Calculated properties

Formula & Space group & Method & Result \\
\hline
MgSnN2 & P3m1 & r2SCAN+D3(BJ) & cell volume V (4 atoms) 55.50 Å³ \\
GaAlNAs & Pmn21 & DFT-PBEsol & unit cell volume 123.8 Å³; number of formula units Z 2 \\
MgIn3Sc4Ni2 & Amm2 & MACE-MPA-0 (machine-learned potential) & volume of the conventional unit cell 404.3 Å³; number of formula units Z 2 \\
Pd3Pb3Bi4 & P4/m & DFT (r2SCAN) & unit cell volume (Z = 4) 1050 Å³ \\
HfSe2Br2 & P-1 & DFT (LDA) & unit cell volume (10 atoms) 254.5 Å³ \\
wurtzite AlSb & - & vdW-DF-C09 & conventional cell volume (Z = 2) 118.7 Å³ \\
Y4SnPTe2 & P2/m & SevenNet-0 (machine-learned potential) & volume of the conventional unit cell 224.6 Å³; number of atoms in the cell 8 \\
zinc-blende CdTe & F-43m & bond-order (force field) & volume of the unit cell (Z = 4) 272.7 Å³ \\
CrSnS2 & R-3m & DFT (r2SCAN) & cell volume V (hexagonal axes, Z = 3) 250.9 Å³ \\
W5Mo4 & C2/m & DFT (r2SCAN) & unit-cell volume (Z = 2) 284.1 Å³ \\
β-Na3SbS4 & - & DFT-PBEsol & cell volume V 359.9 Å³; number of formula units Z 2 \\
CaLu2O4 & Pnma & DFT (r2SCAN) & volume of the conventional unit cell (Z = 4) 367.9 Å³; volume per atom 13.14 Å³ \\